Calculated properties

r2SCAN meta-GGA predicts that a neutral vacancy on the Sr sublattice (VSr) in hexagonal SrPt3Al2 (P6/mmm) (Sr-rich) has a formation energy before relaxation of 3.81 eV and a net magnetic moment change Δμ of 0.0 Bohr magnetons.
DFT-LDA predicts that orthorhombic KLiO (Cmce) (+1.5% shear strain between [100] and [010]) has a computed direct band gap of 2.979 eV.
r2SCAN meta-GGA gives monoclinic Ru(Se2O5)(SeO4) (Cc) an energy above the hull (EAH) of 60 meV atom⁻¹, an E_coh of 3.74 eV atom⁻¹ and a crystal density of 4.07 g/cm^3.
r2SCAN+rVV10 gives monoclinic TlGa3I8 (C2/m) a mean Bader effective charge Q_B of Tl of 0.66 e, a mean Bader effective charge Q_B of Ga of 0.90 e and a mean Bader effective charge Q_B of I of -0.42 e.
r2SCAN with the gap of HSE06, with independent particles gives monoclinic Sc2GeO5 (C2/c) a film k at 365 nm of 0.00 and an optical constant n of the film at a wavelength of 365 nm of 1.93.
HSE06 hybrid DFT predicts that a Fe-on-In substitution (FeIn) in bixbyite indium oxide (site 8a at 0 0 0) (remark: further charges may be stable) has an E_ZPL (electron capture, initial charge +1) of 2.02 eV, a lattice relaxation energy for electron capture by the +1 charge state of 0.99 eV, a ⟨ħω⟩ (e⁻ capture, initial q = +1) of 68 meV, a lower limit on the Huang–Rhys factor for electron capture by a center of charge +1 of 14.5, a classical barrier for electron capture by multiphonon emission at a center of charge +1 of 0.27 eV and a PL band maximum ħω_max for radiative capture of a CBM electron in charge state +1 of 1.03 eV.
r2SCAN meta-GGA predicts that trigonal Ti2PtSe6 (P-31m) (remark: doubtful: the gap is so narrow that the bands may be inverted) has a hole eff. mass (directional harmonic avg.) of 0.265 mₑ.
r2SCAN+rVV10 gives a tetragonal Ti3Fe2Pd(110) slab (P4/mmm) (10.1 Å film) a work function of 4.43 eV.
HSE06 hybrid DFT gives monoclinic Sr2BiScO6 (P21/c) a highest principal lattice thermal conductivity at room temperature from the Peierls–Boltzmann equation with the HSE06 hybrid functional of 3.90 W m⁻¹ K⁻¹.
r2SCAN+rVV10 gives a cubic Au(111)/orthorhombic Ca2Si(001) stack, lattice match 4 (remark: this method failed a lab check: work of separation) an interfacial work of separation of 2.14 J/m2.
SCAN+rVV10 predicts that monoclinic InGaAl2As2Sb2 (P2) has a volume of 26.9 Å^3/atom.
DFT-LDA gives AlB2-type scandium diboride (P6/mmm) (-1.5% uniaxial strain along [0001]) a lowest ω_opt(Γ) (< 0 if imaginary) of 445.3 cm^-1.